Computed values

Task: estimate the r2SCAN with HSE06 band edges result for an oxygen vacancy in BCl2O3RbZn2 (R32, No. 155) (under the most favorable growth conditions for the defect) (remark: further charges may be stable).
Answer: defect formation energy at mid-gap 2.09 eV

Task: estimate the r2SCAN with HSE06 band edges result for an arsenic-on-oxygen antisite in AsOYZn (P4/nmm, No. 129) (under the most favorable growth conditions for the defect).
Answer: defect formation energy at mid-gap 4.38 eV